{"formula": "rhombohedral Li₂InNpO₆", "sg": "No. 146", "xc": "r²SCAN", "cell volume (hexagonal axes, 30 atoms) [Å³]": 348.0}
{"formula": "Li4GeS2O2", "sg": "Cmcm", "xc": "vdW-DF", "unit-cell volume (36 atoms) [Å³]": 545.0}
{"formula": "cubic lithium orthoantimonate (Li₃SbO₄)", "sg": "No. 218", "xc": "r²SCAN", "conventional cell volume (16 atoms) [Å³]": 175.0}
{"formula": "monoclinic elemental selenium", "sg": "No. 14", "xc": "rev-vdW-DF2", "unit cell volume [Å³]": 941.8, "number of atoms in the cell": 32}
{"formula": "stannite Cu₂CoGeSe₄", "xc": "GGA-PBEsol", "remark": "not the ground state", "unit cell volume [Å³]": 329.9, "number of formula units Z": 2}
{"formula": "tetragonal ReRh₂Al₃", "sg": "No. 123", "xc": "HSE", "conventional cell volume [Å³]": 80.35, "number of atoms in the cell": 6, "volume per atom [Å³]": 13.39}
{"formula": "tetragonal TaNbPt₄Al₆", "sg": "No. 139", "xc": "DFT-LDA", "unit cell volume (24 atoms) [Å³]": 356.8}
{"formula": "Al2SSeTe", "sg": "Cm", "xc": "GGA-PBEsol", "unit cell volume [Å³]": 258.9, "number of atoms in the cell": 10, "volume per atom [Å³]": 25.89}
{"formula": "monoclinic AgGaTe₂O₈", "sg": "No. 12", "xc": "r2SCAN50", "unit-cell volume (Z = 2) [Å³]": 333.1}
{"formula": "Tl2ZnVF6", "sg": "Fm-3m", "xc": "r2SCAN+U", "cell volume V [Å³]": 574.4, "number of formula units Z": 4, "volume per atom [Å³]": 14.36}
{"formula": "tetragonal RaHAt", "sg": "No. 129", "xc": "r2SCAN+rVV10", "volume of the unit cell (6 atoms) [Å³]": 193.8}
{"formula": "rhombohedral Sr₄CaO₅", "sg": "No. 166", "xc": "r²SCAN", "unit cell volume (hexagonal axes, 30 atoms) [Å³]": 494.1}
{"formula": "orthorhombic Al₃Ga₂NP₄", "sg": "No. 44", "xc": "GFN1-xTB (tight binding)", "unit cell volume (Z = 2) [Å³]": 396.4}
{"formula": "NiPt2Fe", "sg": "P4/mmm", "xc": "r²SCAN", "unit-cell volume (4 atoms) [Å³]": 54.09, "volume per atom [Å³]": 13.52}
{"formula": "Cs2MoI6", "sg": "P-3m1", "xc": "PET-OMat-S (machine-learned potential)", "volume of the unit cell [Å³]": 415.7, "number of formula units Z": 1}
{"formula": "cubic BaSr₃F₈", "sg": "No. 221", "xc": "GGA-PBEsol", "cell volume (12 atoms) [Å³]": 201.3}
{"formula": "MgSc5Zn4", "sg": "P4/mmm", "xc": "r2SCAN+D3(BJ)-ATM", "unit cell volume [Å³]": 191.7, "number of formula units Z": 1, "volume per atom [Å³]": 19.17}
{"formula": "orthorhombic LaScNb₂Si₂", "sg": "No. 46", "xc": "GGA-PBEsol", "remark": "doubtful: it relaxed to a cell whose proportions differ from the given one's by over 8%", "conventional cell volume (48 atoms) [Å³]": 971.5}
{"formula": "tetragonal Zn₃P₂S₈", "sg": "No. 118", "xc": "SCAN", "volume of the conventional unit cell [Å³]": 551.5, "number of atoms in the cell": 26}
{"formula": "orthorhombic Hf₂Ti₃SiCN₃", "sg": "No. 44", "xc": "PET-MAD-S 1.6 (machine-learned potential)", "unit cell volume [Å³]": 256.9, "number of atoms in the cell": 20}
{"formula": "hexagonal Mo₃Co₂Ni", "sg": "No. 187", "xc": "HSE", "remark": "doubtful", "cell volume V (Z = 1) [Å³]": 81.30}
{"formula": "Mg2SiGeO6", "sg": "C2/m", "xc": "HSE", "unit cell volume (20 atoms) [Å³]": 171.4}
{"formula": "tetragonal BaPtSi₃", "sg": "No. 107", "xc": "HSE", "cell volume V (10 atoms) [Å³]": 194.5}
{"formula": "Ti3CN2", "sg": "Immm", "xc": "GGA-PBE", "conventional cell volume (12 atoms) [Å³]": 117.2}